Calculated properties

[GGA-PBEsol] monoclinic AuSn₄Sb₂ (C2/m): conventional cell volume = 392.4 Å³, number of atoms in the cell = 14
[RPBE] HfSi2O6 (C222): volume of the unit cell = 314.5 Å³, number of atoms in the cell = 18, volume per atom = 17.47 Å³
[SevenNet-0 (machine-learned potential)] monoclinic ordered Ga₀.₃₇₅Al₀.₆₂₅N (Pm): volume of the conventional unit cell (16 atoms) = 176.3 Å³
[r²SCAN] tetragonal ScPd₄CuGa₂ (P4/mmm): unit-cell volume = 118.3 Å³, number of atoms in the cell = 8
[r²SCAN] trigonal LiAl₇O₂N₆ (P3̄m1): unit cell volume (Z = 1) = 160.5 Å³
[r²SCAN] trigonal Pm₈Al₃N₆ (P3̄m1): volume of the conventional unit cell = 632.7 Å³, number of formula units Z = 2
[SevenNet-0 (machine-learned potential)] tetragonal BaBi₂PdO₅ (P4/mbm): volume of the unit cell = 279.4 Å³, number of formula units Z = 2, volume per atom = 15.52 Å³
[r²SCAN] TaRu2 (P-6m2): volume of the unit cell (6 atoms) = 89.94 Å³, volume per atom = 14.99 Å³
[r²SCAN] tetragonal ThPt₂Si₂ (P4/nmm): cell volume V (10 atoms) = 179.3 Å³
[r²SCAN] rhombohedral LiVF₃ (R3c): volume of the unit cell (hexagonal axes, 30 atoms) = 324.0 Å³, volume per atom = 10.80 Å³
[r2SCAN+D3(BJ)] orthorhombic BaAlGaSe₄ (Ama2): conventional cell volume (Z = 4) = 802.7 Å³, volume per atom = 28.67 Å³
[CHGNet 0.3.0 (machine-learned potential)] TiNi8 (I4/mmm): unit cell volume (18 atoms) = 199.8 Å³
[GGA-PBEsol] trigonal ScInAlN₃ (P3m1): volume of the conventional unit cell (Z = 1) = 64.25 Å³
[PET-OMAD-S (machine-learned potential)] tetragonal In₂Al₂AsBi₃ (P4̄m2): unit cell volume (8 atoms) = 257.2 Å³
[WC] monoclinic ordered Ga₀.₂₅Al₀.₇₅P₀.₂₅As₀.₇₅ (Cm): unit-cell volume = 357.1 Å³, number of atoms in the cell = 16, volume per atom = 22.32 Å³
[HSE] cubic cesium silver bismuth bromide (Cs₂AgBiBr₆) (Fm3̄m): cell volume V = 1485 Å³, number of formula units Z = 4